1. Na3NiCr3S8 [R-3m]: DFT-r2SCAN mean Cr spin moment together with the spin it induces in its surroundings 3 μB
2. Tl3WF6 [C2/m]: r2SCAN+U mean W spin moment together with the spin it induces in its surroundings 3 μB
3. BiCrO4 [Cmmm, No. 65]: r2SCAN+U mean Cr spin moment together with the spin it induces in its surroundings 3 μB
4. Bi2MnInO6 [P1]: r2SCAN+U mean Mn spin moment together with the spin it induces in its surroundings 4 μB